Calculated properties

HSE06 run on ScCuBaSe₃ (Cmcm), Ba 3d5/2 finished: binding energy below the valence band edge = 775.78 eV
HSE06 run on monoclinic Cu₂SiS₃, S 2p3/2 finished: binding energy below the valence band edge = 161.78 eV
r²SCAN run on wolframite-type gallium orthotantalate, Ta 4f, reference: tantalum, in space group 229 finished: binding energy below the valence band edge = 23.51 eV, binding energy shift ΔEB = 1.91 eV, initial-state contribution to the binding energy shift = 0.03 eV, final-state part of the XPS binding energy shift = 1.88 eV
HSE06 run on alpha-strontium metasilicate (C2/c), Si 2p3/2 finished: binding energy below the valence band edge = 98.47 eV
HSE06 run on MgCu₂SiS₄ (Pmn2₁), Cu 2p3/2 finished: binding energy below the valence band edge = 929.45 eV
HSE06 run on scheelite-type strontium tungsten oxide, Sr 3d5/2 finished: binding energy below the valence band edge = 128.97 eV
HSE06 run on Cu₂AgPS₄ (Pmn2₁), P 2p3/2 finished: binding energy below the valence band edge = 131.29 eV
r2SCAN+U run on TlCaCo2Cl8 (P-1), Ca 2p3/2 core level finished: binding energy below the valence band edge = 346.89 eV
HSE06 run on selenious anhydride (SeO₂) (P4₂/mbc), O 1s finished: binding energy below the valence band edge = 527.75 eV
HSE06 run on β-chromic arsenate, Cr 2p3/2 finished: binding energy below the valence band edge = 573.63 eV
HSE06 run on orthorhombic MgGeN2 (Pna21), Mg 2p3/2 core level finished: binding energy below the valence band edge = 47.33 eV
r²SCAN run on TmRbO₂ (R3̄m), O 1s, reference: IrO2, in space group 136 finished: binding energy below the valence band edge = 527.45 eV, binding energy shift ΔEB = -2.55 eV, initial-state contribution to the binding energy shift = -4.26 eV, final-state part of the XPS binding energy shift = 1.71 eV
HSE06 run on rhombohedral diantimony tritelluride (R3̄m), Te 3d5/2 finished: binding energy below the valence band edge = 569.46 eV
r²SCAN run on Ag₃NSeO₃ (R3c), Ag 3d, reference: silver, in space group 225 finished: binding energy below the valence band edge = 367.35 eV, binding energy shift ΔEB = -0.95 eV, initial-state contribution to the binding energy shift = -2.15 eV, final-state part of the XPS binding energy shift = 1.20 eV
r²SCAN run on zinc-blende ZnSe, Se 3d, reference: 2H-NbSe2, in space group 194 finished: binding energy below the valence band edge = 53.45 eV, binding energy shift ΔEB = 0.35 eV, initial-state contribution to the binding energy shift = -0.43 eV, final-state part of the XPS binding energy shift = 0.78 eV
r²SCAN run on SnPb₃Te₄ (Pm3̄m), Pb 4f, reference: lead, in space group 225 finished: binding energy below the valence band edge = 137.75 eV, binding energy shift ΔEB = 0.85 eV, initial-state contribution to the binding energy shift = 0.37 eV, final-state part of the XPS binding energy shift = 0.48 eV
HSE06 run on CdCN2 (R-3m), Cd 3d5/2 core level finished: binding energy below the valence band edge = 401.42 eV
HSE06 run on zinc-blende beryllium selenide, Se 3d5/2 finished: binding energy below the valence band edge = 52.83 eV
HSE06 run on CoBiBa₂O₆ (I4/mmm), Bi 4f7/2 finished: binding energy below the valence band edge = 155.18 eV
HSE06 run on Ba2CuO3 (Immm), O 1s core level finished: binding energy below the valence band edge = 526.49 eV
r²SCAN run on cubic double perovskite barium yttrium niobate, Ba 3d, reference: barium, in space group 229 finished: binding energy below the valence band edge = 778.38 eV, binding energy shift ΔEB = -2.12 eV, initial-state contribution to the binding energy shift = -3.94 eV, final-state part of the XPS binding energy shift = 1.82 eV
HSE06 run on Cd4TeSe3 (P-43m), Te 3d5/2 core level finished: binding energy below the valence band edge = 568.56 eV
r²SCAN run on wurtzite-derived Mg₂SbN₃ (Cmc2₁), Sb 3d, reference: antimony, in space group 166 finished: binding energy below the valence band edge = 528.34 eV, binding energy shift ΔEB = 0.14 eV, initial-state contribution to the binding energy shift = -1.24 eV, final-state part of the XPS binding energy shift = 1.39 eV
HSE06 run on HfSe3 (P21/m), Se 3d5/2 core level finished: binding energy below the valence band edge = 53.07 eV